Computed values

| Crystal | Space group | Functional | Result |
|---|---|---|---|
| InGaN2 | P3m1 | PET-OMAD-S (machine-learned potential) | unit cell volume 53.73 Å³; number of formula units Z 1; volume per atom 13.43 Å³ |
| TiMoCu | P4/nmm | SevenNet-l3i5 (machine-learned potential) | unit cell volume (Z = 2) 89.23 Å³; volume per atom 14.87 Å³ |
| Y17Al12 | I-43m | r2SCAN | unit cell volume (58 atoms) 1419 Å³ |
| FeOCl-type TiOCl | Pmmn | HSE06 | unit cell volume (6 atoms) 116.0 Å³ |
| Zr2SiSb3 | P-4m2 | PBE | unit cell volume (Z = 1) 134.0 Å³; volume per atom 22.34 Å³ |
| C10H6Br2AgI4N2 | P-1 | r2SCAN+D3(BJ)-ATM | unit cell volume 461.4 Å³; number of atoms in the cell 25 |
| C10H10N4O2 | C2/c | r2SCAN+rVV10 | unit cell volume (104 atoms) 917.3 Å³; volume per atom 8.820 Å³ |
| ErTeI | Pmmn | vdW-DF-cx | unit cell volume 217.4 Å³; number of formula units Z 2 |
| VMoN2 | P-6m2 | r2SCAN | unit cell volume 74.58 Å³; number of formula units Z 2; volume per atom 9.322 Å³ |
| Ta3Au | R-3m | r2SCAN | unit cell volume (hexagonal axes) 211.8 Å³; number of atoms in the cell 12 |
| MgZr6Sn | P-6m2 | HSE06 | unit cell volume (8 atoms) 178.6 Å³ |
| PbCdS2 | R-3m | r2SCAN | unit cell volume (hexagonal axes, Z = 3) 280.2 Å³ |
| Sr3Ga2O6 | R-3c | r2SCAN | unit cell volume (hexagonal axes) 1028 Å³; number of formula units Z 6 |
| NiCu2Al | F-43m | EAM (force field) | unit cell volume 208.0 Å³; number of atoms in the cell 16 |
| ScMgNi5 | R3m | r2SCAN | unit cell volume (hexagonal axes) 1606 Å³; number of atoms in the cell 126 |
| Pd4Cu2Al | P1 | r2SCAN | unit cell volume 193.2 Å³; number of formula units Z 2 |
| SnSiGe2 | P3m1 | PET-OMat-S (machine-learned potential) | unit cell volume 103.5 Å³; number of atoms in the cell 4 |
| Ni6Zn2C | Fm-3m | r2SCAN | unit cell volume 377.3 Å³; number of atoms in the cell 36 |
| Na4WO5 | P-1 | r2SCAN | unit cell volume (Z = 2) 237.4 Å³ |
| RbLiBi2Se4 | Cmcm | r2SCAN+rVV10 | unit cell volume 902.7 Å³; number of formula units Z 4 |
| Ta2Mo3N5 | P-6m2 | PBEsol | unit cell volume 102.1 Å³; number of formula units Z 1 |
| ZnAgCl3 | P-31m | r2SCAN | unit cell volume 225.0 Å³; number of atoms in the cell 10 |
| Sc5As4Se | Immm | r2SCAN | unit cell volume (20 atoms) 409.4 Å³ |
| Ge2SeTe | R-3m | PBEsol | unit cell volume (hexagonal axes) 564.9 Å³; number of formula units Z 6 |